DFT results

Compound  Symmetry  Functional  Remark  Result
VK₂Br₃F  Immm  DFT (PBEsol)  not the ground state  unit cell volume 359.3 Å³; number of formula units Z 2
MnS  R-3m  MS2  -  unit cell volume (hexagonal axes, 6 atoms) 101.3 Å³; volume per atom 16.89 Å³
SnAg₂Co₃  C2/m  PET-OMat-S (machine-learned potential)  -  unit-cell volume (Z = 2) 183.0 Å³; volume per atom 15.25 Å³
Ga₂GeTe  R3̄m  r2SCAN meta-GGA  -  conventional cell volume (hexagonal axes, 12 atoms) 263.0 Å³; volume per atom 21.92 Å³
Ta2PdSi2  Immm  r2SCAN meta-GGA  -  unit cell volume (10 atoms) 150.0 Å³
La17GdCu6O36  C2/m  HSE06 hybrid DFT  -  cell volume 1764 Å³; number of formula units Z 2; volume per atom 14.70 Å³
In₅IrCa₃  P6̄2m  r2SCAN meta-GGA  -  conventional cell volume (9 atoms) 225.4 Å³
NbTaO₅  I4mm  DFT-LDA  -  unit-cell volume (14 atoms) 258.8 Å³; volume per atom 18.48 Å³
Ca₃SrBa₂As₆  R32  r2SCAN meta-GGA  -  volume of the unit cell (hexagonal axes, 36 atoms) 1104 Å³
Cd₄STeSe₂  Pm  Stillinger-Weber (force field)  -  cell volume V 227.1 Å³; number of atoms in the cell 8; volume per atom 28.39 Å³
KBaHgSb  P42/mmc  DFT (PBEsol)  -  unit cell volume (Z = 2) 274.3 Å³
Si-wadeite (K₂Si₄O₉)  -  HSE06 hybrid DFT  -  volume of the conventional unit cell (Z = 2) 363.3 Å³; volume per atom 12.11 Å³
NiFe₂W  P4/mmm  r2SCAN meta-GGA  -  volume of the conventional unit cell 47.44 Å³; number of formula units Z 1
Ga₂LaSb  P4/mmm  HSE06 hybrid DFT  -  cell volume (4 atoms) 96.39 Å³
AlRu₃Ta₄  P4/mmm  SCAN+rVV10  -  unit cell volume (Z = 1) 126.3 Å³
InMn₂Tm₂  P4/mbm  DFT (PBE)  -  unit cell volume (Z = 2) 210.8 Å³